Calculated properties

At the PET-MAD-S 1.6 (machine-learned potential) level, Mo$_7$NbC$_4$ [P3m1] shows a unit-cell volume (Z = 1) of 152.9 Å³ and a volume per atom of 12.74 Å³.
At the GGA-PBEsol level, RbKH$_2$F$_4$ [I422] shows a volume of the unit cell of 230.2 Å³ and a number of formula units Z of 2.
At the vdW-DF3-opt2 level, Y6AlGaN2 [Fm-3m] shows a cell volume of 845.4 Å³, a number of atoms in the cell of 40 and a volume per atom of 21.14 Å³.
At the r²SCAN level, Zr$_3$Ho$_4$O$_{12}$ [P$\bar{1}$] shows a unit cell volume (19 atoms) of 248.1 Å³.
According to PET-OMAD-S (machine-learned potential), K2Mg5Sn3 [I4/mmm] has a unit-cell volume of 568.1 Å³, a number of formula units Z of 2 and a volume per atom of 28.41 Å³.
According to GGA-PBEsol, zinc diarsenide [P$\bar{3}$m1] has a unit cell volume (3 atoms) of 55.20 Å³ and a volume per atom of 18.40 Å³.
At the r²SCAN+U level, sodium cobalt orthosilicate [I$\bar{4}$] shows a unit cell volume (Z = 2) of 198.1 Å³ and a volume per atom of 12.38 Å³.
At the r²SCAN level, OsZnO$_4$ [Cmmm] shows a conventional cell volume (Z = 2) of 129.1 Å³.
At the r²SCAN level, ScLaS$_2$ [R3m] shows a volume of the conventional unit cell (hexagonal axes) of 260.2 Å³, a number of atoms in the cell of 12 and a volume per atom of 21.68 Å³.
At the revTPSS level, W2CuNi [P4/mmm] shows a unit cell volume of 52.49 Å³ and a number of formula units Z of 1.
At the GGA-PBEsol level, NbTaP$_2$O$_{10}$ [P4mm] shows a unit cell volume (14 atoms) of 168.8 Å³.
At the PET-MAD-S 1.6 (machine-learned potential) level, Pt$_3$Nb [Fmmm] shows a cell volume of 250.3 Å³ and a number of atoms in the cell of 16.
According to MACE-MPA-0 (machine-learned potential), AlZr$_2$Mg$_2$ [I4/mmm] has a unit-cell volume of 208.9 Å³, a number of atoms in the cell of 10 and a volume per atom of 20.89 Å³.
At the r²SCAN level, Mo$_3$C$_2$ [Cmcm] shows a unit cell volume of 226.4 Å³, a number of formula units Z of 4 and a volume per atom of 11.32 Å³.
At the GGA-PBEsol level, MgPd3Ag2 [P-3m1] shows a cell volume V of 93.11 Å³, a number of atoms in the cell of 6 and a volume per atom of 15.52 Å³.
According to HSE, Na2Sr3(O2)4 [P-1] has a unit cell volume (Z = 1) of 185.0 Å³ and a volume per atom of 14.23 Å³.
At the r²SCAN+rVV10 level, Ba2Zr3S8 [C2/m] shows a volume of the conventional unit cell (Z = 2) of 711.6 Å³.
At the GGA-PBE level, InNaF$_4$ [R$\bar{3}$m] shows a volume of the unit cell (hexagonal axes) of 241.2 Å³ and a number of formula units Z of 3.
According to SevenNet-0 (machine-learned potential), CsCl-type plutonium telluride has a conventional cell volume of 55.06 Å³, a number of atoms in the cell of 2 and a volume per atom of 27.53 Å³.
According to PET-OMat-S (machine-learned potential), C11b niobium disilicide has a unit-cell volume of 89.28 Å³, a number of formula units Z of 2 and a volume per atom of 14.88 Å³.
At the SevenNet-l3i5 (machine-learned potential) level, SrCuF4 [I4/mcm] shows a unit cell volume (Z = 4) of 352.9 Å³.
At the B3LYP level, polonium(IV) oxide [Fm$\bar{3}$m] shows a volume of the conventional unit cell (Z = 4) of 165.1 Å³.
According to r²SCAN, CdBiO$_3$ [R3] has a unit-cell volume (hexagonal axes, 30 atoms) of 432.3 Å³.
At the r²SCAN+rVV10 level, TlIF [P2$_1$/c] shows a unit cell volume of 335.5 Å³ and a number of formula units Z of 4.
At the r²SCAN level, BaSc2SnO6 [P4/mmm] shows a volume of the unit cell of 136.5 Å³, a number of atoms in the cell of 10 and a volume per atom of 13.65 Å³.
According to r²SCAN, Ho6Tl2C [Fm-3m] has a cell volume V (36 atoms) of 908.3 Å³ and a volume per atom of 25.23 Å³.
At the r²SCAN+rVV10 level, SbTe [P-3m1] shows a cell volume V (12 atoms) of 388.8 Å³.
According to GGA-PBEsol, Al$_2$In$_5$As$_3$Sb$_4$ [R3m] has a unit cell volume (hexagonal axes, Z = 3) of 1271 Å³.
According to r²SCAN, Ag$_4$TeSe$_2$ [C2/m] has a volume of the conventional unit cell of 345.5 Å³ and a number of formula units Z of 2.
According to r²SCAN+U, Cu$_9$O$_{14}$Se$_4$Cl$_6$ [P1] has a unit-cell volume of 532.0 Å³ and a number of formula units Z of 1.
At the r²SCAN+rVV10 level, AlCO$_3$F [P$\bar{6}$] shows a volume of the unit cell (Z = 1) of 73.08 Å³.
At the r²SCAN+rVV10 level, chromium tetraboride [Pnnm] shows a unit cell volume of 72.69 Å³ and a number of formula units Z of 2.